First-principles data

PBEsol gives monoclinic MoNa2O4 (C2/m, no. 12) a density of 3.39 g/cm³. Experiment gives MoNa2O4 (Fd-3m) a density of 3.5 g/cm³.
PBE predicts that orthorhombic Cu2Si3Ti3 (Cmcm, no. 63) has a density of 5.18 g/cm³, an energy above competing phases of 40 meV/atom, a cohesive energy of 5.14 eV/atom and a states at Fermi level of 0.58 per eV per atom.
r²SCAN+U predicts that TiHCl2 (C2/m) has a density of 2.08 g/cm³ and an energy above competing phases of 140 meV/atom.
r2SCAN predicts that MgMn3Co2Ni2 (Pn-3m) has a density of 7.27 g/cm³, a cohesive energy of 3.92 eV/atom and a states at Fermi level of 0.56 per eV per atom.